We ran r2SCAN on monoclinic Pt3Si and found that its C_V,m at 50 K is 37.6 J/(mol K), its C_V,m at 100 K is 66.4 J/(mol K), its C_V,m at 200 K is 87.2 J/(mol K), its C_V,m at 298 K is 93.6 J/(mol K), its C_V,m at 600 K is 98.0 J/(mol K) and its C_V,m at 1000 K is 99.2 J/(mol K).

When BaNiO5Y2 [Immm] is calculated with r²SCAN+U, the C_V,m at 50 K is 35.1 J/(mol K), the C_V,m at 100 K is 90.9 J/(mol K), the C_V,m at 200 K is 158.4 J/(mol K), the C_V,m at 298 K is 187.2 J/(mol K), the C_V,m at 600 K is 213.3 J/(mol K) and the C_V,m at 1000 K is 220.5 J/(mol K).

When BaInGaF6 [P3m1] is calculated with r2SCAN, the C_V,m at 50 K is 67.5 J/(mol K), the C_V,m at 100 K is 121.5 J/(mol K), the C_V,m at 200 K is 176.4 J/(mol K), the C_V,m at 298 K is 198.9 J/(mol K), the C_V,m at 600 K is 216.9 J/(mol K) and the C_V,m at 1000 K is 221.4 J/(mol K).

When OSeSrZn [P63mc] is calculated with r2SCAN, the C_V,m at 50 K is 29.2 J/(mol K), the C_V,m at 100 K is 58.4 J/(mol K), the C_V,m at 200 K is 81.6 J/(mol K), the C_V,m at 298 K is 90.0 J/(mol K), the C_V,m at 600 K is 97.2 J/(mol K) and the C_V,m at 1000 K is 98.8 J/(mol K).

When Ca2GePd3 [R-3m] is calculated with r2SCAN, the C_V,m at 50 K is 54.0 J/(mol K), the C_V,m at 100 K is 107.4 J/(mol K), the C_V,m at 200 K is 136.8 J/(mol K), the C_V,m at 298 K is 143.4 J/(mol K), the C_V,m at 600 K is 148.2 J/(mol K) and the C_V,m at 1000 K is 148.8 J/(mol K).

We ran r2SCAN on AgCuO4Sb [Imma] and found that its C_V,m at 50 K is 30.1 J/(mol K), its C_V,m at 100 K is 62.3 J/(mol K), its C_V,m at 200 K is 110.6 J/(mol K), its C_V,m at 298 K is 137.2 J/(mol K), its C_V,m at 600 K is 163.8 J/(mol K) and its C_V,m at 1000 K is 170.1 J/(mol K).

We ran r2SCAN on BiCa2O6Zr [R3] and found that its C_V,m at 50 K is 30 J/(mol K), its C_V,m at 100 K is 91 J/(mol K), its C_V,m at 200 K is 173 J/(mol K), its C_V,m at 298 K is 208 J/(mol K), its C_V,m at 600 K is 238 J/(mol K) and its C_V,m at 1000 K is 245 J/(mol K).

When Bi2MgSe4 [R-3m] is calculated with r²SCAN+rVV10, the C_V,m at 50 K is 78.4 J/(mol K), the C_V,m at 100 K is 134.4 J/(mol K), the C_V,m at 200 K is 162.4 J/(mol K), the C_V,m at 298 K is 168.7 J/(mol K), the C_V,m at 600 K is 172.9 J/(mol K) and the C_V,m at 1000 K is 174.3 J/(mol K).

When stannite CdCu2S4Sn [I-42m] is calculated with r2SCAN, the C_V,m at 50 K is 64.0 J/(mol K), the C_V,m at 100 K is 116.8 J/(mol K), the C_V,m at 200 K is 167.2 J/(mol K), the C_V,m at 298 K is 183.2 J/(mol K), the C_V,m at 600 K is 195.2 J/(mol K) and the C_V,m at 1000 K is 198.4 J/(mol K).

We ran r²SCAN+rVV10 on CuK5Sb2 [R-3m] and found that its C_V,m at 50 K is 114.4 J/(mol K), its C_V,m at 100 K is 168.0 J/(mol K), its C_V,m at 200 K is 190.4 J/(mol K), its C_V,m at 298 K is 195.2 J/(mol K), its C_V,m at 600 K is 198.4 J/(mol K) and its C_V,m at 1000 K is 199.2 J/(mol K).

We ran r2SCAN on F6PdZn [R-3] and found that its C_V,m at 50 K is 28.8 J/(mol K), its C_V,m at 100 K is 77.6 J/(mol K), its C_V,m at 200 K is 136.0 J/(mol K), its C_V,m at 298 K is 163.2 J/(mol K), its C_V,m at 600 K is 188.8 J/(mol K) and its C_V,m at 1000 K is 195.2 J/(mol K).

When S5Sc4Se [C2/m] is calculated with r2SCAN, the C_V,m at 50 K is 45 J/(mol K), the C_V,m at 100 K is 127 J/(mol K), the C_V,m at 200 K is 203 J/(mol K), the C_V,m at 298 K is 226 J/(mol K), the C_V,m at 600 K is 243 J/(mol K) and the C_V,m at 1000 K is 247 J/(mol K).

When B2NiO6Pt [R-3] is calculated with r²SCAN+U, the C_V,m at 50 K is 12 J/(mol K), the C_V,m at 100 K is 47 J/(mol K), the C_V,m at 200 K is 109 J/(mol K), the C_V,m at 298 K is 150 J/(mol K), the C_V,m at 600 K is 209 J/(mol K) and the C_V,m at 1000 K is 232 J/(mol K).

When B3H4NO5 [C2/c] is calculated with r2SCAN, the C_V,m at 50 K is 12 J/(mol K), the C_V,m at 100 K is 42 J/(mol K), the C_V,m at 200 K is 95 J/(mol K), the C_V,m at 298 K is 138 J/(mol K), the C_V,m at 600 K is 217 J/(mol K) and the C_V,m at 1000 K is 264 J/(mol K).

We ran r2SCAN on O6ScTeY [P-31c] and found that its C_V,m at 50 K is 20.7 J/(mol K), its C_V,m at 100 K is 61.2 J/(mol K), its C_V,m at 200 K is 127.8 J/(mol K), its C_V,m at 298 K is 166.5 J/(mol K), its C_V,m at 600 K is 206.1 J/(mol K) and its C_V,m at 1000 K is 217.8 J/(mol K).

When CaLu2O4 [Cmcm] is calculated with r2SCAN, the C_V,m at 50 K is 25.9 J/(mol K), the C_V,m at 100 K is 64.4 J/(mol K), the C_V,m at 200 K is 119.0 J/(mol K), the C_V,m at 298 K is 143.5 J/(mol K), the C_V,m at 600 K is 165.9 J/(mol K) and the C_V,m at 1000 K is 171.5 J/(mol K).

We ran r²SCAN+rVV10 on Ba3InLaS6 [R-3c] and found that its C_V,m at 50 K is 94 J/(mol K), its C_V,m at 100 K is 183 J/(mol K), its C_V,m at 200 K is 243 J/(mol K), its C_V,m at 298 K is 260 J/(mol K), its C_V,m at 600 K is 271 J/(mol K) and its C_V,m at 1000 K is 273 J/(mol K).

We ran r²SCAN+rVV10 on wurtzite CdSe [P63mc] and found that its C_V,m at 50 K is 22.2 J/(mol K), its C_V,m at 100 K is 37.4 J/(mol K), its C_V,m at 200 K is 46.0 J/(mol K), its C_V,m at 298 K is 48.0 J/(mol K), its C_V,m at 600 K is 49.4 J/(mol K) and its C_V,m at 1000 K is 49.8 J/(mol K). Experiment gives it a heat capacity of 48.8 J/(mol K) (wurtzite, 298 K).

When stannite BeCu2S4Sn is calculated with r2SCAN, the C_V,m at 50 K is 45.6 J/(mol K), the C_V,m at 100 K is 95.2 J/(mol K), the C_V,m at 200 K is 152.0 J/(mol K), the C_V,m at 298 K is 174.4 J/(mol K), the C_V,m at 600 K is 192.8 J/(mol K) and the C_V,m at 1000 K is 196.8 J/(mol K).

We ran r²SCAN+U on mawbyite (As2Fe2H2O10Pb) and found that its C_V,m at 50 K is 54 J/(mol K), its C_V,m at 100 K is 129 J/(mol K), its C_V,m at 200 K is 233 J/(mol K), its C_V,m at 298 K is 292 J/(mol K), its C_V,m at 600 K is 367 J/(mol K) and its C_V,m at 1000 K is 394 J/(mol K).

We ran r2SCAN on rock-salt MgSe [Fm-3m] and found that its C_V,m at 50 K is 13.2 J/(mol K), its C_V,m at 100 K is 31.6 J/(mol K), its C_V,m at 200 K is 43.8 J/(mol K), its C_V,m at 298 K is 47.0 J/(mol K), its C_V,m at 600 K is 49.2 J/(mol K) and its C_V,m at 1000 K is 49.6 J/(mol K). Experimentally, MgSe (Fm-3m) has a heat capacity of 47.98 J/(mol K) (rock salt, 298 K).

We ran r2SCAN on half-Heusler BiHoPd and found that its C_V,m at 50 K is 37.2 J/(mol K), its C_V,m at 100 K is 61.2 J/(mol K), its C_V,m at 200 K is 71.1 J/(mol K), its C_V,m at 298 K is 73.2 J/(mol K), its C_V,m at 600 K is 74.4 J/(mol K) and its C_V,m at 1000 K is 74.7 J/(mol K).

We ran r2SCAN on CaN2Zn2 [P-3m1] and found that its C_V,m at 50 K is 16.0 J/(mol K), its C_V,m at 100 K is 48.0 J/(mol K), its C_V,m at 200 K is 87.0 J/(mol K), its C_V,m at 298 K is 104.0 J/(mol K), its C_V,m at 600 K is 118.5 J/(mol K) and its C_V,m at 1000 K is 122.5 J/(mol K).

We ran r²SCAN+rVV10 on Ba2Cu2Se5Th [C2/m] and found that its C_V,m at 50 K is 112 J/(mol K), its C_V,m at 100 K is 193 J/(mol K), its C_V,m at 200 K is 233 J/(mol K), its C_V,m at 298 K is 242 J/(mol K), its C_V,m at 600 K is 247 J/(mol K) and its C_V,m at 1000 K is 249 J/(mol K).